| compound | space group | system | functional | result |
|---|---|---|---|---|
| bismuth orthotantalate (BiTaO₄) | I4₁/a | - | r2SCAN shifted to the HSE06 gap | static refractive index n(0) 2.27; high-frequency relative permittivity 5.17; refractive index at 589 nm 2.34; Δn(λ → ∞) 0.080; refractive-index anisotropy at 589 nm 0.094; Abbe number 26 |
| SnIn₂SrO₆ | R3̄ | - | DFT-r2SCAN | mh* (ab plane) 2.9 m_e; hole mass parallel to the c-axis 37 m_e |
| Cu₂AgAu₂Pd₂ (001) | C2/m | 11.8 Å thick film | optB88-vdW | density of states within about 0.2 eV of the Fermi energy 0.317 states/eV per atom |
| ZnCuRhBa | R3m | - | DFT-r2SCAN | main component Vzz of the EFG tensor at Ba -15.0 ×10²¹ V/m²; asymmetry parameter η of the Ba EFG tensor 0.00; magnitude of the Ba quadrupole coupling constant 85.5 MHz; highest NQR transition frequency for Ba 42.8 MHz; main component Vzz of the EFG tensor at Rh 7.57 ×10²¹ V/m²; asymmetry parameter η of the Rh EFG tensor 0.00 |